First-principles data

r2SCAN+rVV10 gives MnCr2Se4 (C2/m) a conventional cell volume (Z = 2) of 278.0 Å³.